## Bi2Ge3O9 (No. 176)
r²SCAN results
F_vib(50 K): 67 meV/atom
F_vib(100 K): 65 meV/atom
F_vib(200 K): 52 meV/atom
F_vib(298 K): 32 meV/atom
F_vib(600 K): -65 meV/atom
F_vib(1000 K): -248 meV/atom

## CaMgSi2O6 diopside
TASK results
calculated Eg,dir^TASK − Eg,fund^TASK: 0.00 eV

## Cu3AuSn6 (No. 166), ε = -3% along [0001], all other strain components zero
HSE06 results
density of electronic states g(E) within roughly 0.2 eV on either side of the Fermi level: 0.335 states/eV per atom
E_strain: 7.296 meV/atom
applied uniaxial stress (σ > 0 for tension): -3.798 GPa

## BaCr2SnS5 (No. 2)
r²SCAN results
max. atomic moment: 2.79 Bohr magnetons
saturation magnetisation μ_0M_s: 0.00 T
energetic preference for ferromagnetism over the lowest-lying alternative ordering: -2 meV per magnetic atom

## YIrSn2 (Cmcm)
r²SCAN results
atomic volume: 21.9 Å³/atom

## melt-quenched amorphous As25Se26Te49
r2SCAN+rVV10 results
remark: a learned potential made the glass
mean Born charge of As: 1.56 e
mean Born charge of Se: -1.40 e
mean Born charge of Te: -0.07 e

## Mg2NiRuAs2 (No. 72)
r²SCAN results
reflectivity for light of wavelength 450 nm: 37 %
reflectivity for light of wavelength 550 nm: 33 %
reflectivity for light of wavelength 633 nm: 35 %
reflectivity for light of wavelength 650 nm: 37 %

## La2CuSi (No. 38)
r²SCAN results
L*: 78
CIELAB a*: -2
b* value: 4
metric chroma C*ab: 4